Calculated properties

According to MACE-MPA-0 (machine-learned potential), Co2Cu5 in I4/mmm has a cell volume (14 atoms) of 164.6 Å³ and a volume per atom of 11.76 Å³.
According to rVV10, monoclinic Sn5GeAs6 in Cm has a cell volume of 685.8 Å³, a number of atoms in the cell of 24 and a volume per atom of 28.57 Å³.
According to r2SCAN+rVV10, tetragonal ZrAl2S5 in I-4m2 has a cell volume of 2592 Å³ and a number of formula units Z of 16.
At the DFT-r2SCAN level, monoclinic Ga3Al2InPAs5 in Cm shows a cell volume (Z = 2) of 558.2 Å³.
At the DFT-r2SCAN level, Pb2YSbO6 in Fm-3m shows a cell volume (40 atoms) of 578.4 Å³ and a volume per atom of 14.46 Å³.
At the DFT-PBE level, delafossite AgAlO2 in R-3m shows a cell volume (hexagonal axes, Z = 3) of 136.5 Å³.
According to DFT-r2SCAN, tetragonal Cd2PuLaSb2O2 in P4mm has a cell volume of 181.6 Å³ and a number of atoms in the cell of 8.
According to DFT-PBEsol, rhombohedral Zn3CdTe4 in R3m has a cell volume (hexagonal axes) of 705.8 Å³, a number of atoms in the cell of 24 and a volume per atom of 29.41 Å³.